First-principles data

With r2SCAN meta-GGA, we obtain for a neutral Ni vacancy in Mo6PtNi (space group P4/mmm) (32-atom cell, from the pure elements) an E_f of 2.91 eV.

With r2SCAN meta-GGA, we obtain for a neutral missing nitrogen atom in Ca3GeN (space group Pm-3m, No. 221) (N-rich conditions) an E_f of 1.36 eV.

Calculations on a neutral missing iridium atom (11-fold site) in IrZr (space group P2_1/m, No. 11) (32-atom simulation cell, Ir-rich chemical potentials) with HSE06 hybrid DFT (remark: doubtful: it includes the strain energy of another functional's geometry) yield an E_f of 2.62 eV.

Calculations on a neutral O vacancy in M'-YTaO4 (space group P2/c) (site 4g at 0.27 0.44 0.99, O-rich) with r2SCAN meta-GGA yield an E_f of 6.34 eV.

With SevenNet-0 (machine-learned potential), we obtain for a neutral O vacancy (next to 1 Sc and 1 Zr) in Ba3ScZr2O9 (space group P-3m1) (30-atom cell, from the pure elements) an E_f of 0.45 eV.

With DFT (PBEsol), we obtain for a neutral missing silver atom in SnAg2CaS4 (space group I-42m, No. 121) (relative to the pure elements, supercell of 32 atoms) an E_f of 1.15 eV.

Calculations on neutral antisite germanium on the iron sublattice (site 2 of 2) in AlFe6Ge (space group P-6m2, No. 187) (relative to the pure elements, supercell of 24 atoms) with OFR2 (remark: doubtful: it includes the strain energy of another functional's geometry) yield an E_f of 0.74 eV.

With r2SCAN meta-GGA, we obtain for a neutral missing iridium atom in Ir2Y5O12 (space group C2/m, No. 12) (Ir-rich conditions) an E_f of 3.17 eV.